Simulation summary

tetragonal Cr4YC4 (space group I4/m) | r2SCAN meta-GGA | conventional cell volume 194.4 Å³ | number of atoms in the cell 18